First-principles data

formula & space group & method & calculated direct gap Eg,dir [eV] \\
\hline
BaTaNO2 & P4mm & DD-r2SCANH & 3.176 \\